Task: estimate the PET-OMat-S (machine-learned potential) result for AlB6N7 (space group R3).
Answer: unit-cell volume (hexagonal axes) 411.2 Å³ and number of atoms in the cell 42

Q: What does GGA-PBEsol give for Ga3Al3N2Sb4 (space group P3m1)?
A: The unit cell volume is 270.9 Å³, the number of formula units Z is 1 and the volume per atom is 22.58 Å³.

Task: estimate the r²SCAN result for AlEuLiF6 (space group P21/c).
Answer: unit cell volume (36 atoms) 446.4 Å³

Q: What does r²SCAN give for Lu5Si4 (space group Pnma)?
A: The conventional cell volume (Z = 4) is 760.0 Å³ and the volume per atom is 21.11 Å³.

Task: estimate the r2SCAN+rVV10 result for TcAg3I2Cl6 (space group C2/m).
Answer: volume of the unit cell 610.3 Å³ and number of formula units Z 2

Q: What does MACE-MPA-0 (machine-learned potential) give for Ni2Si (space group Fm-3m)?
A: The unit-cell volume is 151.5 Å³ and the number of formula units Z is 4.

Q: What does HSE give for AlHf2N MAX phase?
A: The cell volume V (Z = 2) is 125.3 Å³ and the volume per atom is 15.66 Å³.

Task: estimate the GGA-PBE result for cubic lead titanate (space group Pm-3m).
Answer: volume of the conventional unit cell 62.27 Å³, number of formula units Z 1 and volume per atom 12.45 Å³

Task: estimate the HSE result for GaB3As3Sb (space group Cm).
Answer: volume of the unit cell 269.4 Å³ and number of atoms in the cell 16

Q: What does rev-vdW-DF2 give for platinum disulfide (space group P-3m1)?
A: The cell volume V (3 atoms) is 55.73 Å³.

Task: estimate the r²SCAN result for Zn2La (space group Imma).
Answer: unit cell volume (Z = 4) 264.8 Å³

Task: estimate the HISS result for NiMn2Pt6Fe3 (space group C2/m) (remark: not the ground state; doubtful: the cell isn't fully relaxed).
Answer: unit cell volume 352.4 Å³, number of atoms in the cell 24 and volume per atom 14.68 Å³